Crystal; Space group; Case; Functional; Remark; Result
oP10-chromium tetraboride; -; temp. 300 K; DFT-r2SCAN; -; "cutoff frequency for 50% of the phonon heat transport 186 cm⁻¹; cutoff frequency for 90% of the phonon heat transport 346 cm⁻¹"
W2TaN5; I4mm; -; DFT-r2SCAN; -; ΔH_f -0.54 eV atom⁻¹
W4PCl11; P1; -; r²SCAN+U+rVV10; -; "tungsten 5d occupation number per atom 4.5; VBM-referenced center of mass of the occupied W 5d partial DOS -3.24 eV; phosphorus 3p occupation number per atom 3.5; VBM-referenced center of mass of the occupied P 3p partial DOS -4.02 eV; chlorine 3p occupation number per atom 5.3; VBM-referenced center of mass of the occupied Cl 3p partial DOS -3.65 eV"
monolayer GeSe on HfTe2; -; -; r²SCAN+rVV10; -; "ideal work of separation (unrelaxed) 0.305 J/m2; interfacial separation d_int 3.44 Å; contact work function 4.87 eV; sheet-induced vacuum level shift 0.00844 eV"
Rh2Sc7S2; Imm2; -; DFT-r2SCAN; -; "bare plasma frequency ω_pl 1.51 eV; square root of the mean-square Fermi velocity 1.65 ×10⁵ m/s; figure of merit ρ_0λ 39.7 ×10⁻¹⁶ Ω m²; ω_p,min 1.06 eV; ħω_p (max) 2.10 eV; product of resistivity and electron mean free path along the most favourable axis 21.7 ×10⁻¹⁶ Ω m²"
TiGa4O8; C2/m; -; DFT-r2SCAN; -; static relative permittivity 35.7
zinc-blende GaP; F-43m; S on P's site next to a vacancy of P; DFT-r2SCAN; "the host may rearrange around S_P–v_P(0); S_P–v_P can rearrange into a lower defect; v_P can rearrange into a lower defect"; complex binding energy for (S_P–V_P)^× formed from S_P^• + V_P′ (positive if bound) 0.60 eV
MoSrBa2O6; P21/c; -; DFT-HSE06; -; computed band gap E_g 3.61 eV
ZnHfMg; P4/nmm; -; DFT-r2SCAN; -; ΔH_f -0.12 eV atom⁻¹
GaAuCa; P-6m2; -; DFT-r2SCAN; -; "unscreened plasma energy of the conduction electrons 5.82 eV; position of the lowest plasmon resonance 3.81 eV; photon-energy span of the clear window above the plasmon 0.00 eV; plasmonic figure of merit −ε′/ε″ at 633 nm 0.81; solar energy absorption of an opaque layer 32 %"
Ir2NiCr2; C2/m; -; DFT-r2SCAN; -; "Cr 3d projected DOS at the Fermi level (states/eV per Cr atom) 0.76; Ni 3d projected DOS at the Fermi level (states/eV per Ni atom) 0.65; Ir 5d projected DOS at the Fermi level (states/eV per Ir atom) 0.60"
C4H4N2; Pna21; -; r²SCAN+rVV10 shifted to the HSE06 gap; -; "refractive index in the long-wavelength limit 1.71; high-frequency relative permittivity 2.94; index of refraction at 589 nm 1.74; zero-frequency electronic birefringence Δn(0) 0.289; 589 nm birefringence 0.312; Abbe's number 33"